DFT results

We ran r2SCAN meta-GGA on Ca2MgSn5 (Pbam) and found that its interband contribution to ε_2 at 3 eV is 7.0 and its interband contribution to ε_2 at 5 eV is 5.3.
We ran r2SCAN meta-GGA on tetragonal Mn2Co4GaAl (P4/mmm) and found that its interband contribution to ε_2 at 3 eV is 33 and its interband contribution to ε_2 at 5 eV is 6.6.
We ran r2SCAN meta-GGA on orthorhombic La5YAg6 (Cmmm) and found that its interband contribution to ε_2 at 0.5 eV is 49, its interband contribution to ε_2 at 0.75 eV is 34, its interband contribution to ε_2 at 1 eV is 24, its interband contribution to ε_2 at 1.25 eV is 18, its interband contribution to ε_2 at 1.5 eV is 14 and its interband contribution to ε_2 at 2 eV is 9.7.
When tetragonal Y2Pt5Cu2Ga (P4/mbm) is calculated with r2SCAN meta-GGA, the interband contribution to ε_2 at 3 eV is 11 and the interband contribution to ε_2 at 5 eV is 7.3.
We ran r²SCAN+rVV10 on hexagonal CeAuSb (P63/mmc) and found that its interband contribution to ε_2 at 3 eV is 15 and its interband contribution to ε_2 at 5 eV is 8.7.
We ran r2SCAN meta-GGA on orthorhombic Zr3As2P (Immm) and found that its interband contribution to ε_2 at 0.5 eV is 37, its interband contribution to ε_2 at 0.75 eV is 26, its interband contribution to ε_2 at 1 eV is 29, its interband contribution to ε_2 at 1.25 eV is 20, its interband contribution to ε_2 at 1.5 eV is 12 and its interband contribution to ε_2 at 2 eV is 11.
When hexagonal LuFe6Ge6 (P6/mmm) is calculated with r2SCAN meta-GGA, the interband contribution to ε_2 at 3 eV is 16 and the interband contribution to ε_2 at 5 eV is 13.
When Ca5Pd2In (I4/mcm) is calculated with r2SCAN meta-GGA, the interband contribution to ε_2 at 3 eV is 4.3 and the interband contribution to ε_2 at 5 eV is 4.2.
When cubic Sc6Pt13In4 (Im-3m) is calculated with r2SCAN meta-GGA, the interband contribution to ε_2 at 0.5 eV is 51, the interband contribution to ε_2 at 0.75 eV is 43, the interband contribution to ε_2 at 1 eV is 32, the interband contribution to ε_2 at 1.25 eV is 22, the interband contribution to ε_2 at 1.5 eV is 19 and the interband contribution to ε_2 at 2 eV is 23.
We ran r2SCAN meta-GGA on rhombohedral Y2Pt3Ge (R-3m) and found that its interband contribution to ε_2 at 0.5 eV is 74, its interband contribution to ε_2 at 0.75 eV is 49, its interband contribution to ε_2 at 1 eV is 28, its interband contribution to ε_2 at 1.25 eV is 27, its interband contribution to ε_2 at 1.5 eV is 22 and its interband contribution to ε_2 at 2 eV is 15.
When trigonal TiCrGeC (P-3m1) is calculated with r2SCAN meta-GGA, the interband contribution to ε_2 at 3 eV is 17 and the interband contribution to ε_2 at 5 eV is 11.
When Sr3Ni2 (Cmmm) is calculated with r2SCAN meta-GGA, the interband contribution to ε_2 at 0.5 eV is 38, the interband contribution to ε_2 at 0.75 eV is 34, the interband contribution to ε_2 at 1 eV is 26, the interband contribution to ε_2 at 1.25 eV is 16, the interband contribution to ε_2 at 1.5 eV is 14 and the interband contribution to ε_2 at 2 eV is 13.
We ran r2SCAN meta-GGA on rhombohedral CaY2Cu2Al7 (R-3m) and found that its interband contribution to ε_2 at 3 eV is 15 and its interband contribution to ε_2 at 5 eV is 6.2.
We ran r2SCAN meta-GGA on HfTi2Ga (P4/mmm) and found that its interband contribution to ε_2 at 0.5 eV is 83, its interband contribution to ε_2 at 0.75 eV is 51, its interband contribution to ε_2 at 1 eV is 47, its interband contribution to ε_2 at 1.25 eV is 35, its interband contribution to ε_2 at 1.5 eV is 26 and its interband contribution to ε_2 at 2 eV is 23.
When CaYAuSi3 (Fmmm) is calculated with r2SCAN meta-GGA, the interband contribution to ε_2 at 0.5 eV is 15, the interband contribution to ε_2 at 0.75 eV is 17, the interband contribution to ε_2 at 1 eV is 17, the interband contribution to ε_2 at 1.25 eV is 13, the interband contribution to ε_2 at 1.5 eV is 14 and the interband contribution to ε_2 at 2 eV is 16.
We ran r2SCAN meta-GGA on Nd3Pt7Sb4 (C2/m) and found that its interband contribution to ε_2 at 3 eV is 17 and its interband contribution to ε_2 at 5 eV is 9.3.